NbW6Al [P4/mmm]
functional: DFT (r2SCAN)
volume of the conventional unit cell: 128.3 Å³
number of atoms in the cell: 8

trigonal YCu3As2 [P-3m1, No. 164]
functional: PET-MAD-S 1.6 (machine-learned potential)
volume of the conventional unit cell (6 atoms): 97.18 Å³